compound  symmetry  functional  result
C₁₅H₈OCl₄  P1, no. 1  r²SCAN+rVV10  electron mass (at 11° from b) 3.4 m_e; electron mass (at 17° from [111]) 7.3 m_e; electron mass (at 24° from a) 9.0 m_e
LiZnPO₄·H₂O  Pna2₁, no. 33  r²SCAN  electron mass (along c) 0.52 m_e; electron mass (along a) 0.53 m_e; electron mass (along b) 0.57 m_e
lutetium thiophosphate (LuPS₄)  P2₁/c, no. 14  r²SCAN+rVV10  electron mass (at 15° from c) 0.85 m_e; electron mass (along b) 0.87 m_e; electron mass (at 15° from the normal to the bc plane) 1.9 m_e
C₂₈H₂₆N₄NiO₁₀  P1̄, no. 2  r²SCAN+rVV10  electron mass (at 3° from c) 4.6 m_e; electron mass (at 21° from [11−1]) 19 m_e
C₂₀H₁₅N₂OP  P1̄, no. 2  r²SCAN+rVV10  electron mass (at 2° from c) 7.1 m_e; electron mass (at 19° from a) 44 m_e
C₉H₁₅NOS  P1̄, no. 2  r²SCAN+rVV10  electron mass (at 27° from [1−10]) 1.4 m_e; electron mass (at 9° from [01−1]) 2.8 m_e; electron mass (at 11° from the normal to the bc plane) 4.0 m_e
Ag₃I₂F  Cmcm, no. 63  r²SCAN+rVV10  electron mass (along b) 0.25 m_e; electron mass (along c) 0.32 m_e; electron mass (along a) 0.49 m_e
K3Zn2F7  I4/mmm  r²SCAN  electron mass (in the ab plane) 0.50 m_e; electron mass (along c) 0.55 m_e
Sr4Hf3SnO12  P-1  r²SCAN  electron mass (at 11° from b) 0.44 m_e; electron mass (at 10° from the normal to the bc plane) 0.48 m_e; electron mass (at 8° from c) 0.53 m_e
LiSrLaF6  P3  r²SCAN  electron mass (along c) 25 m_e
Ba₃InGa₂O₈  C2/m, no. 12  r²SCAN  electron mass (at 6° from a) 3.5 m_e; electron mass (along b) 5.4 m_e; electron mass (at 6° from the normal to the ab plane) 21 m_e
K₃YBi₂Te₆  C2/m, no. 12  r²SCAN+rVV10  electron mass (along b) 0.30 m_e; electron mass (along a) 0.31 m_e; electron mass (normal to the ab plane) 8.1 m_e